tetragonal Ag3Nb (P4/nmm) | PET-OMat-S (machine-learned potential) | lowest optical phonon at the zone centre (negative if imaginary) 59.94 cm⁻¹
ZnSc2GeN4 (I-42m) | DFT-PBEsol | lowest optical phonon at the zone centre (negative if imaginary) 157.3 cm⁻¹
Cs2SiCl6 (Fm-3m) | PET-MAD-S 1.6 (machine-learned potential) | lowest optical phonon at the zone centre (negative if imaginary) 67.51 cm⁻¹ | mean lattice thermal conductivity at 300 K 0.888 W/(m K) | mean lattice thermal conductivity at 300 K with a single isotope of each element 0.909 W/(m K)
CaSnN2 (I-42d) | PET-OMAD-S (machine-learned potential) | lowest optical phonon at the zone centre (negative if imaginary) 176.9 cm⁻¹
ScCu2YO4 (P-3m1) | PET-OMat-S (machine-learned potential) | lowest optical phonon at the zone centre (negative if imaginary) 57.88 cm⁻¹
trigonal RhBaO6I (P312), +6.75% shear, axes [11-20] and [0001] | r²SCAN+D3(BJ) | lowest optical phonon at the zone centre (negative if imaginary) 60.98 cm⁻¹ | mean electronic relative permittivity 4.326 | long-wavelength refractive index (mean over directions) 2.080
AuGaSe2 (P-4m2) | rev-vdW-DF2 | lowest optical phonon at the zone centre (negative if imaginary) -57.38 cm⁻¹
tetragonal ZnRu3V2 (P4/mmm), [001] axis strained by -2.4%, remaining dimensions unchanged | PET-OMAD-S (machine-learned potential) | lowest optical phonon at the zone centre (negative if imaginary) 118.9 cm⁻¹
trigonal PtSnS2Se2 (P-3m1), +2% biaxial strain parallel to (0001) | r²SCAN+D3(BJ) | lowest optical phonon at the zone centre (negative if imaginary) 28.55 cm⁻¹
tetragonal AlGaIn2Sb4 (I-4) | DFT (LDA) | lowest optical phonon at the zone centre (negative if imaginary) 45.77 cm⁻¹
rhombohedral SnPb4S5 (R-3m) | DFT-r2SCAN | lowest optical phonon at the zone centre (negative if imaginary) -36.71 cm⁻¹
monoclinic Ca3AlGa2Si2NbO14 (C2) | DFT-PBEsol | lowest optical phonon at the zone centre (negative if imaginary) 53.31 cm⁻¹ | mean electronic relative permittivity 3.567 | long-wavelength refractive index (mean over directions) 1.889
rhombohedral CoLa2Ba (R3m) | DFT-PBEsol | lowest optical phonon at the zone centre (negative if imaginary) 26.54 cm⁻¹
TaCrN (P4/nmm), on the lattice of ZrCrN | DFT-HSE06 | lowest optical phonon at the zone centre (negative if imaginary) 98.98 cm⁻¹
stannite ZnCu2GeS4, -1% biaxial strain parallel to (001) | CHGNet 0.3.0 (machine-learned potential) | lowest optical phonon at the zone centre (negative if imaginary) 55.57 cm⁻¹
trigonal Ga2B4As3N3 (P3m1) | DFT-PBEsol | lowest optical phonon at the zone centre (negative if imaginary) -29.10 cm⁻¹
tetragonal Zn2InZr (I-4m2) | HISS | lowest optical phonon at the zone centre (negative if imaginary) 38.54 cm⁻¹
cubic Rh6IrSc (Fm-3m) | PET-MAD-S 1.6 (machine-learned potential) | lowest optical phonon at the zone centre (negative if imaginary) 107.7 cm⁻¹
hexagonal InWTiC (P6_3mc) | DFT-PBEsol | lowest optical phonon at the zone centre (negative if imaginary) 61.59 cm⁻¹ | resistivity from phonons at 300 K (in the basal plane) 19.70 μΩ cm | resistivity from phonons at 300 K (along c) 34.58 μΩ cm | electron-phonon coupling constant λ 0.296 | electrons' mean free path at 300 K 7.284 nm
trigonal CV2 (P-3m1), -2.4% uniaxial strain parallel to [11-20] | DFT-r2SCAN | lowest optical phonon at the zone centre (negative if imaginary) 213.8 cm⁻¹
trigonal AlRb2F6 (P-3m1) | DFT-HSE06 (remark: doubtful: the run may have ended in a false, metastable or unconverged electronic or spin state) | lowest optical phonon at the zone centre (negative if imaginary) -242.4 cm⁻¹
rhombohedral BiCa2Br (R-3m), -1% uniaxial strain parallel to [0001] | DFT-PBEsol | lowest optical phonon at the zone centre (negative if imaginary) 46.88 cm⁻¹
orthorhombic Al2InAs3 (Imm2), -3.6% (001) biaxial strain, out-of-plane dimension fixed | DFT-r2SCAN | lowest optical phonon at the zone centre (negative if imaginary) 63.30 cm⁻¹
SnPt3Ge2 (P6/mmm), on the lattice of SnCo3Ge2 | DFT-HSE06 | lowest optical phonon at the zone centre (negative if imaginary) -97.26 cm⁻¹
rhombohedral ScBS3 (R-3c) | PET-MAD-S 1.6 (machine-learned potential) | lowest optical phonon at the zone centre (negative if imaginary) 89.77 cm⁻¹ | mean lattice thermal conductivity at 300 K 5.470 W/(m K) | lattice thermal conductivity across the c axis at 300 K 5.379 W/(m K) | lattice thermal conductivity along the c axis at 300 K 5.652 W/(m K) | mean lattice thermal conductivity at 300 K with a single isotope of each element 5.546 W/(m K)
monoclinic Ag3CuNa2Cl6 (C2) | DFT-PBEsol | lowest optical phonon at the zone centre (negative if imaginary) 22.92 cm⁻¹
trigonal Mn2CaP2 (P-3m1), [0001] axis strained by +1.5%, remaining dimensions unchanged | DFT-r2SCAN | lowest optical phonon at the zone centre (negative if imaginary) 129.8 cm⁻¹
In2Al3As5 (I-4m2), at 1 GPa | DFT-PBEsol | lowest optical phonon at the zone centre (negative if imaginary) 46.05 cm⁻¹
YTlGeCl6 (P312) | DFT-PBEsol | lowest optical phonon at the zone centre (negative if imaginary) 27.09 cm⁻¹ | mean electronic relative permittivity 3.681 | long-wavelength refractive index (mean over directions) 1.919 | birefringence (extraordinary less ordinary index) -0.104
tetragonal Ag2SrBaTe2F2 (P4mm) | DFT-r2SCAN | lowest optical phonon at the zone centre (negative if imaginary) 42.77 cm⁻¹ | mean electronic relative permittivity 5.700 | long-wavelength refractive index (mean over directions) 2.388
Li2Ba7Cd2P12O40 (P-1) | MACE-MPA-0 (machine-learned potential) | lowest optical phonon at the zone centre (negative if imaginary) 37.67 cm⁻¹
hexagonal Nb2Mg4O9 (P6_3/m) | r²SCAN+D3(BJ) | lowest optical phonon at the zone centre (negative if imaginary) -145.7 cm⁻¹ | mean electronic relative permittivity 3.662 | long-wavelength refractive index (mean over directions) 1.914 | birefringence (extraordinary less ordinary index) -0.133